Task: estimate the r2SCAN result for hexagonal SrCu₂Ga₃ (space group P6/mmm).
Answer: electrons per atom (filled shells, Cu 3d) 9.7, band centre from the Fermi level (filled shells, Cu 3d) -3.38 eV, electrons per atom (filled shells, Ga 4s) 1.2, band centre from the Fermi level (filled shells, Ga 4s) -6.62 eV, electrons per atom (filled shells, Ga 4p) 2.6 and band centre from the Fermi level (filled shells, Ga 4p) -3.21 eV

Q: What does PBEsol give for tetragonal Ta₄Ag (space group I4/m) (remark: without LO-TO splitting)?
A: The top optical phonon is 175 cm⁻¹.

Task: estimate the r2SCAN+U result for WMoO4 (space group Cmmm) (at 600 K).
Answer: median speed (heat carriers along the worst direction) 2.4 km/s and median lifetime (heat carriers along the worst direction) 8.2 ps

Q: What does r2SCAN+rVV10 give for BaSn2Bi (space group Cm)?
A: The bulk modulus is 34 GPa.

Task: estimate the HSE03 result for a Te-on-Cu substitution (TeCu) in T′-La₂CuO₄ (substituted fraction x = 1/5) (remark: doubtful: the average over energy may be far from the value at the Fermi level itself, and can even change the other way).
Answer: density of states within about 0.4 eV of the Fermi level 0.099 states/eV per atom

Task: estimate the r2SCAN result for hexagonal CsNdS₂ (space group P6₃/mmc).
Answer: energy of formation -2.12 eV per atom

Task: estimate the PBEsol result for tetragonal V₂RhCo (space group P4/mmm).
Answer: energy of formation -0.26 eV per atom

Q: What does PBEsol give for Ag substituting for Cu in PtCuTe4 (space group P2/m) (1 in 8)?
A: The density of states within about 0.4 eV of the Fermi level is 0.519 states/eV per atom.

Task: estimate the PBEsol result for InAsO4 (space group I41/a) (remark: doubtful).
Answer: hole mass (harmonic mean over directions) 2.834 m_e

Q: What does r2SCAN give for a neutral missing Y atom (VY) in tetragonal YFe₂Ge₂ (space group I4/mmm) (Y-rich regime)?
A: The defect formation energy is 4.26 eV.

Q: What does r2SCAN+U shifted to the HSE06 gap give for RbU(SO4)2 (space group P63/mmc)?
A: The refractive index at long wavelengths is 1.70, the electronic permittivity is 2.88, the refractive index at 589 nm is 1.72, the birefringence at long wavelengths is 0.012, the birefringence at 589 nm is 0.014 and the Abbe number is 42.

Q: What does r2SCAN+rVV10 give for a self-trapped electron polaron in tetragonal NaInSnS₄ (space group I-4)?
A: The trapping energy is 0.12 eV, the level below conduction band is 0.96 eV, the distortion energy is 0.84 eV and the hopping barrier is 0.12 eV.

Q: What does HSE06 give for monoclinic YK₂BiSeS₃ (space group Pm)?
A: The theoretical smallest direct gap is 2.886 eV.

Task: estimate the HSE06 result for Cs3BiSb2O6 (space group P-3m1).
Answer: theoretical band gap 2.30 eV

Task: estimate the r2SCAN with HSE06 band edges result for a missing Rb atom (VRb) in triclinic RbH₂I₃O₉ (space group P1) (site at 0 0 0, multiplicity 1, Wyckoff letter a) (remark: further charges may be stable).
Answer: transition level above valence band (0/-1) 1.05 eV and transition level below conduction band (0/-1) 3.79 eV

Q: What does rVV10 give for trigonal TiSn₂Se₆ (space group P-31m)?
A: The lowest optical phonon at the zone centre (negative if imaginary) is -33.13 cm⁻¹.